{"compound": "TiWAu", "space_group": "P-3m1", "method": "GGA-PBEsol", "D(E) averaged from about 0.2 eV below to about 0.2 eV above E_F [states/eV per atom]": 0.870, "G_Hill [GPa]": 68.86, "Hill-averaged Young's modulus [GPa]": 185.7, "C11 [GPa]": 361.9, "C12 [GPa]": 176.2, "C13 [GPa]": 115.0}
{"compound": "Y4ZnBi", "space_group": "F-43m", "method": "r²SCAN", "Y 4d orbital occupancy per atom": 2.1, "barycentre of the filled part of the Y 4d band referenced to the Fermi energy [eV]": -1.40, "Zn 3d orbital occupancy per atom": 9.9, "barycentre of the filled part of the Zn 3d band referenced to the Fermi energy [eV]": -7.09, "Bi 6s orbital occupancy per atom": 1.6, "barycentre of the filled part of the Bi 6s band referenced to the Fermi energy [eV]": -11.36}
{"compound": "Rb4OBr2", "space_group": "I4/mmm", "method": "TPSS", "calculated E_g [eV]": 1.0}
{"compound": "C4H3BrN2", "space_group": "P21/c", "system": "at 3 GPa", "method": "rVV10", "frequency of the lowest Γ-point optical mode (negative values denote imaginary frequencies) [cm⁻¹]": 31.27}
{"compound": "La2MgFe2", "space_group": "Cmmm", "method": "r²SCAN", "average volume of lanthanum atoms by Bader partitioning [Å³]": 26.9, "average volume of magnesium atoms by Bader partitioning [Å³]": 24.0, "average volume of iron atoms by Bader partitioning [Å³]": 24.3}
{"compound": "plutonium(III) oxysulfide (Pu2O2S)", "space_group": "P63/mmc", "method": "HSE", "calculated E_g [eV]": 1.8}
{"compound": "Hf3S4Se2", "space_group": "P3m1", "method": "rVV10", "frequency of the lowest Γ-point optical mode (negative values denote imaginary frequencies) [cm⁻¹]": 18.79}
{"compound": "Ag2SnSbSe4", "space_group": "P2/m", "method": "v2-sregTM", "calculated E_g [eV]": 0.0}
{"compound": "Zr5Ge3O16", "space_group": "C2", "method": "r²SCAN", "shear modulus G [GPa]": 79, "Young modulus [GPa]": 211}
{"compound": "La2Ir3CuP4", "space_group": "P-4m2", "method": "r²SCAN", "C11 [GPa]": 251, "C12 [GPa]": 108, "C13 [GPa]": 123, "C33 [GPa]": 250, "C44 [GPa]": 79.6, "C66 [GPa]": 54.0}
{"compound": "NaZnAsO4·2H2O", "space_group": "P-1", "method": "r²SCAN", "effective electron mass along a direction 2° from [010] [m_0]": 0.41, "m_n* at 4° to the bc-plane normal [m_0]": 0.46, "effective mass m_n* for electrons 6° away from the c axis [m_0]": 0.60}
{"compound": "glassy In2O3-SiO2 (molar ratio 83.5:16.5)", "method": "r2SCAN+rVV10", "remark": "a learned potential made the glass", "average BEC of In [e]": 3.25, "average BEC of O [e]": -2.10, "average BEC of Si [e]": 3.26}
{"compound": "TaMo3", "space_group": "Immm", "method": "EAM (force field)", "frequency of the lowest Γ-point optical mode (negative values denote imaginary frequencies) [cm⁻¹]": 138.8}
{"compound": "LiTiWCo2As3", "space_group": "P3m1", "system": "(11-20) face, nonmagnetic calculation", "method": "r²SCAN", "surface energy σ [J/m^2]": 1.7}
{"compound": "CoRu4Ga5", "space_group": "P4/mmm", "method": "r²SCAN", "Ga 4p orbital occupancy per atom": 2.1, "barycentre of the filled part of the Ga 4p band referenced to the Fermi energy [eV]": -4.10}
{"compound": "monoclinic MnSO3·3H2O", "method": "r2SCAN+U+rVV10", "E_hull [meV atom⁻¹]": 28, "ρ [g/cc]": 2.51, "measured": "MnSO3(H2O)3 (Pnma): density 2.4 g/cm³ (single crystal)"}